Calculated properties

r2SCAN predicts that RuNi3Sc2 (P63/mmc) has a modulus of elasticity in shear of 57 GPa.
r2SCAN gives Au2Y2Sr (P4/mbm) a plasma frequency of 2.75 eV, an rms band velocity at the Fermi level of 2.92 ×10⁵ m/s, a ρ·λ of 21.0 ×10⁻¹⁶ Ω m², a minimum plasma frequency of 2.57 eV, a max. plasma freq. of 3.08 eV and a ρλ product along the best axis of 17.5 ×10⁻¹⁶ Ω m².